Calculated properties

Ba0.2Ca1.8CuO3 (Immm), random alloy / r2SCAN meta-GGA / mean sizes of spin moments in atomic spheres (Cu) 0.47 μB / mean sizes of spin moments in atomic spheres (O) 0.05 μB
TaxCr1−xSi2 (x = 0.722) (P6_222, hexagonal), chemically disordered alloy / r2SCAN meta-GGA / mean sizes of spin moments in atomic spheres (Cr) 0.93 μB
Co0.75Sc0.25Pt3 (Pm-3m), random alloy / r2SCAN meta-GGA / mean sizes of spin moments in atomic spheres (Co) 2.30 μB / mean sizes of spin moments in atomic spheres (Pt) 0.23 μB
CaxY1−xVO3 (x = 0.375) (Pnma, orthorhombic), chemically disordered alloy / r²SCAN+U / mean sizes of spin moments in atomic spheres (V) 1.25 μB
NixFe1−xTiO3 (x = 0.5) (R-3, rhombohedral), chemically disordered alloy / r²SCAN+U / mean sizes of spin moments in atomic spheres (Fe) 3.41 μB / mean sizes of spin moments in atomic spheres (Ni) 1.70 μB
SnxMn1−xS (x = 0.938) (Pnma, orthorhombic), chemically disordered alloy / r²SCAN+rVV10 / mean sizes of spin moments in atomic spheres (Mn) 4.19 μB